compound & theory & work of separation [J/m²] & shortest distance across [Å] & interface dipole [eV] \\
\hline
BaO (100) on a Sr2TiO4 (001) substrate & r²SCAN+rVV10 & 1.40 & 2.58 & -0.215 \\
LiB3O5 (100) on a TeO3 (01-12) substrate & r²SCAN+rVV10 & 1.62 & 1.50 & -1.88 \\